DFT results

According to r2SCAN, Ba4Ag6F19 (I23) has a total magnetic moment per atom of 0.2 μB per atom.

According to r2SCAN+U, Mg<sub>4</sub>VO<sub>5</sub> (C2/m) has a total magnetic moment per atom of 0.0 μB per atom.

At the r2SCAN+U level, Br4 F2 Rb2 U1 (C2/m) shows a total magnetic moment per atom of 0.2 μB per atom.

At the r2SCAN level, InGa<sub>5</sub>N<sub>6</sub> (P3m1) shows a total magnetic moment per atom of 0.0 μB per atom.

According to r2SCAN+rVV10, RbCuPaTe3 (Cmcm) has a total magnetic moment per atom of 0.0 μB per atom.

According to r2SCAN+U, NbVO<sub>4</sub> (C2/m) has a total magnetic moment per atom of 0.0 μB per atom.

At the r2SCAN level, BaTi4S8 (R-3m) shows a total magnetic moment per atom of 0.0 μB per atom.

At the LDA level, HfVSe<sub>2</sub>Te<sub>2</sub> (P2/m) shows a total magnetic moment per atom of 0.1 μB per atom.